Simulation summary

Cs<sub>3</sub>AuI<sub>2</sub> in I4/mmm, tetragonal was studied in revTPSS, where its unit cell volume equals 689.5 Å³ and its number of formula units Z equals 2. Within HSE, AgBC4N4 in P-43m is found to have a unit cell volume (Z = 1) of 193.4 Å³. Within r²SCAN+rVV10, La3IrNi2Sn3 in P-62m is found to have a unit cell volume of 200.2 Å³ and a number of atoms in the cell of 9. NiAu<sub>2</sub>Zn in P4/mmm, tetragonal was studied in GGA-PBEsol, where its conventional cell volume (Z = 1) equals 57.52 Å³.